| compound | space group | system | method | result |
|---|---|---|---|---|
| rhombohedral Au-Zn-Sn compound Au6Zn12Sn | R-3m | - | DFT-r2SCAN | ρλ along the worst axis 17.1 ×10⁻¹⁶ Ω m² |
| tetragonal Fe-Rh-Ir compound FeRh2Ir | I-4m2 | - | DFT-r2SCAN | net magnetic moment μ 0.00 μ_B/atom |
| orthorhombic Ag2GeTe2Se | Cmc21 | (110) surface plane, outermost layer GeTeSe, subsurface Ag, from the bulk band edges | DFT-HSE06 | E_vac − E_VBM 5.46 eV |
| tetragonal Cd2SeS | I-42d | S_Se + Se_S antisite pair, charge: 0 | r2SCAN+rVV10 | close anti-site pair energy 0.02 eV |
| Fr2NaTlI6 | Fm-3m | - | r2SCAN+rVV10 | electron density-of-states effective mass 0.17 m_e; conduction band effective density of states Nc at room temperature 1.7e+18 cm⁻³; energy of the next conduction band above the lowest one 4.13 eV; effective mass of holes 1.4 m_e; density-of-states mass md* for holes 5.4 m_e; valence band effective density of states Nv at room temperature 3.2e+20 cm⁻³ |
| monoclinic BaO4 | P21/c | - | r2SCAN shifted to the HSE06 gap | computed onset–gap separation (E_onset − E_gap) 0.05 eV; energy at which direct absorption first reaches 10 per micrometre 2.56 eV; α_direct at λ = 589 nm 0.00 per μm; ideal solar cell efficiency for a 0.5 μm thick absorber with direct absorption only 14.9 % |
| Ta2Si (112)/Ag (111) interface | - | - | r2SCAN+rVV10 | work of interfacial separation 2.67 J m-2; shortest film–substrate distance 2.56 angstrom; work function difference (film minus the substrate) -0.366 eV |
| tetragonal In3CuP2Se2 | P-4m2 | - | DFT-r2SCAN | softest optical mode frequency at q = 0 (negative if unstable) 47.52 1/cm |